Calculated properties

Calculations on α-MoTe2 with perturbation theory (r2SCAN) yield an optical dielectric constant (AMSET input) of 15.3.

Calculations on Pt3Ce3Sb4 (space group I-43d) (temperature: 600, carriers: electrons, doping: 19) with r2SCAN yield an optical dielectric constant (AMSET input) of 38.9.